Calculated properties

Calculations on trigonal LiTlNpI6 (space group #163) with r²SCAN+U yield a magnetic moment per atom of 0.3 μB/atom.
With r²SCAN, we obtain for monoclinic Zr<sub>4</sub>Co<sub>2</sub>In<sub>5</sub> (space group P2/m) a magnetic moment per atom of 0.0 μB/atom.
Calculations on the (101) surface of WFe5Al4 (space group P4/mmm) (8.5 Å film) with GGA-PBEsol yield a magnetic moment per atom of 0.4 μB/atom.
Calculations on tetragonal CoRhZn2 (space group #139) with r²SCAN yield a magnetic moment per atom of 0.0 μB/atom.